Computed values

Q: What does r2SCAN+U give for CaNiSi2O6 (C2/c) (remark: without scattering by spins)?
A: The a-axis lattice thermal conductivity κ$_{lat}$ at 300 K (r2SCAN+U, phonon BTE) is 6.86 W/m-K, the b-axis lattice thermal conductivity κ$_l$ at T = 300 K from Boltzmann transport theory at the r²SCAN+U level is 5.97 W/m-K, the κ$_L$ along c at 300 K (r2SCAN+U, phonon BTE) is 10.32 W/m-K, the lattice thermal conductivity along the most conductive direction at 300 K (BTE, r2SCAN+U) is 10.50 W/m-K and the r2SCAN+U BTE mean phonon thermal conductivity at 300 K neglecting phonon-isotope scattering is 7.84 W/m-K.

Task: estimate the r2SCAN+U result for pseudobrookite Fe$_2$TiO$_5$ (remark: without scattering by spins).
Answer: a-axis lattice thermal conductivity κ$_{lat}$ at 300 K (r2SCAN+U, phonon BTE) 9.00 W/m-K, b-axis lattice thermal conductivity κ$_l$ at T = 300 K from Boltzmann transport theory at the r²SCAN+U level 8.12 W/m-K and r2SCAN+U BTE mean phonon thermal conductivity at 300 K neglecting phonon-isotope scattering 9.45 W/m-K